FeB-type LaSi; SCAN; volume of the unit cell 205.2 Å³; number of formula units Z 4
TiV4Cr (C2/m); DFT-r2SCAN; volume of the unit cell (Z = 2) 162.2 Å³
C54 TiSi2 (Fddd); DFT-PBEsol; volume of the unit cell (Z = 8) 331.0 Å³
Sc4Sn (Imma); DFT-r2SCAN; volume of the unit cell (Z = 4) 461.4 Å³
Fr2CoO3 (Cmcm); r2SCAN+U; volume of the unit cell (24 atoms) 566.2 Å³; volume per atom 23.59 Å³
YZr3Al8 (P3m1); PET-OMat-S (machine-learned potential); volume of the unit cell (12 atoms) 220.3 Å³
NpMgSr$_2$S$_5$ (No. 36); DFT-r2SCAN; volume of the unit cell 879.5 Å³; number of atoms in the cell 36
Mn$_3$Cr$_2$VP$_6$O$_{24}$ (No. 1); r2SCAN+U; volume of the unit cell (36 atoms) 423.7 Å³
Ho$_2$O$_3$ (No. 12); DFT-HSE06; volume of the unit cell (Z = 6) 402.6 Å³; volume per atom 13.42 Å³
BiSc$_3$S$_2$ (No. 71); PET-OMAD-S (machine-learned potential); volume of the unit cell (12 atoms) 241.0 Å³; volume per atom 20.08 Å³
NbAlPb$_2$O$_6$ (No. 123); DFT-PBE; volume of the unit cell (10 atoms) 125.3 Å³; volume per atom 12.53 Å³
Pd3Se (Cmcm); DFT-r2SCAN; volume of the unit cell 266.4 Å³; number of atoms in the cell 16